First-principles data

1. ordered ZnSe0.75Te0.25 (Pmm2, no. 25), Cl_Te defect, substitution level 1/4: rVV10 calculated maximum gap around the Fermi energy 0.823 eV, calculated highest occupied to lowest unoccupied eigenvalue gap 0.000 eV
2. Li2HgSiS2Se2 (Fmm2, no. 42): DFT-PBEsol (remark: without LO-TO splitting) highest-frequency Γ mode without LO–TO splitting 489 cm^-1
3. Li2ZnGeS2Se2 (C2, no. 5): MS2 (remark: doubtful: it includes the strain energy of another functional's geometry) formation enthalpy -0.9 eV atom⁻¹
4. Y2AgAuO4 (P-6m2, no. 187): DFT-HSE06 calculated bandgap 3.4 eV